Calculated properties

Crystal  Symmetry  Theory  Remark  Result
CuHg2GaSe4  I-4  SevenNet-l3i5 (machine-learned potential)  -  cell volume V (16 atoms) 423.5 Å³; volume per atom 26.47 Å³
HfSn2SSe5  P3m1  r2SCAN+rVV10  -  cell volume V (9 atoms) 230.0 Å³
ordered Ga0.75Al0.25N  Cm  DFT-r2SCAN  -  cell volume V (16 atoms) 178.6 Å³; volume per atom 11.16 Å³
RuNi3SiGe3  Pm  DFT-PBEsol  -  cell volume V 105.4 Å³; number of atoms in the cell 8; volume per atom 13.17 Å³
LiSnN  P63mc  optB86b-vdW  -  cell volume V 90.78 Å³; number of atoms in the cell 6
In2Al5As4P3  R3m  DFT-r2SCAN  -  cell volume V (hexagonal axes, Z = 3) 979.0 Å³
Zn2HfO4  Imma  DFT-PBEsol  -  cell volume V 326.8 Å³; number of atoms in the cell 28
HfZr2Pt2NiAl3  Amm2  DFT-r2SCAN  -  cell volume V 306.1 Å³; number of atoms in the cell 18
ScCu3P2  P-3m1  DFT-PBEsol  -  cell volume V 80.86 Å³; number of atoms in the cell 6; volume per atom 13.48 Å³
HfTa2VC3  R3m  DFT-r2SCAN  -  cell volume V (hexagonal axes) 254.8 Å³; number of atoms in the cell 21
iodotrifluoromethane  Cmc21  r2SCAN+D3(BJ)  doubtful: two programs disagree under rev-vdW-DF2  cell volume V (Z = 4) 388.3 Å³
Ge2As2Te5  P-3m1  DFT (LDA)  -  cell volume V 231.7 Å³; number of formula units Z 1; volume per atom 25.74 Å³